DFT results

With r²SCAN + SOC, we obtain for Fe5Al (C2/m) a μ₀H_a of 0.19 T, a magnetic hardness parameter κ of 0.21, a theoretical maximum energy product of 270 kJ/m³ and a spin magnetization of 2.02 T.